Computed values

[r²SCAN+rVV10] melt-quenched amorphous hafnium aluminum strontium oxynitride (Al/(Hf+Al+Sr) = 0.23, Sr/(Hf+Al+Sr) = 0.23, N/(N+O) = 0.5) (remark: a learned potential made the glass): density ρ = 7.13 g/cc
[r²SCAN+U] barium vanadium oxide Ba5V5O14 (P1): density ρ = 5.71 g/cc
[r²SCAN+rVV10] cubic perovskite SrGeO3: density ρ = 6.34 g/cc, energy relative to competing phases = 42 meV per atom, cohesive energy (E_coh) = 5.44 eV per atom [experiment: SrGeO3 (triclinic, P-1): density = 4.47 g/cm³ (direct density measurement)]
[GGA-PBEsol] epsilon-Fe3N: density ρ = 7.836 g/cc, mean NN distance = 1.871 Å, lattice parameter a = 4.567 Å, c = 4.259 Å, mean Fe-site bond distance (CN = 2) = 1.871 Å [experiment: density = 7.353 g/cm³ (X-ray density), a = 4.7, c = 4.38 Å (ε)]
[r²SCAN] Ba4Y2Cu7O15 (Cmmm): density ρ = 6.28 g/cc, energy relative to competing phases = 4 meV per atom, cohesive energy (E_coh) = 5.05 eV per atom, DOS(EF) = 0.18 per eV per atom
[r²SCAN] Co-Ni-Pt compound Co5Ni2Pt5 (P4/mmm): density ρ = 14.87 g/cc, energy relative to competing phases = 29 meV per atom, cohesive energy (E_coh) = 5.22 eV per atom, DOS(EF) = 0.82 per eV per atom
[r²SCAN+U] β-CrPO4 (Cmcm): density ρ = 3.94 g/cc, energy relative to competing phases = -36 meV per atom
[r²SCAN+rVV10] MnPd2Te6 (C2/m) (remark: elastically unstable): density ρ = 7.15 g/cc
[r²SCAN] yttrium titanium boride Y2Ti3B2 (Pmmn): density ρ = 4.71 g/cc, energy relative to competing phases = 135 meV per atom, cohesive energy (E_coh) = 5.33 eV per atom, DOS(EF) = 0.86 per eV per atom
[r²SCAN] Y-Sc-Mg compound YSc4Mg5 (P4/mmm): density ρ = 2.68 g/cc
[optB86b-vdW] Na2SO3 (P-3): density ρ = 2.65 g/cc, energy relative to competing phases = 30 meV per atom [experiment: density = 2.633 g/cm³ (288 K)]
[r²SCAN] magnesium arsenide Mg6As (Pm): density ρ = 2.34 g/cc, energy relative to competing phases = 53 meV per atom, cohesive energy (E_coh) = 2.11 eV per atom, DOS(EF) = 0.28 per eV per atom
[r²SCAN+rVV10] melt-quenched amorphous Ge0.45Te0.37Sb0.18 (remark: a learned potential made the glass): density ρ = 5.60 g/cc
[r²SCAN] Sc3Co7Zn2 (R-3m): density ρ = 6.80 g/cc
[r²SCAN] Ru5Si3 (Cmmm): density ρ = 9.483 g/cc, mean NN distance = 2.518 Å, lattice parameter a = 6.097 Å, b-axis lattice constant = 8.305 Å, c = 4.078 Å, d_avg (Ru site to first-shell neighbours) = 2.681 Å
[r²SCAN+rVV10] ordered CuGaTe1.5S0.5 (C2): density ρ = 5.76 g/cc, energy relative to competing phases = 29 meV per atom, cohesive energy (E_coh) = 3.50 eV per atom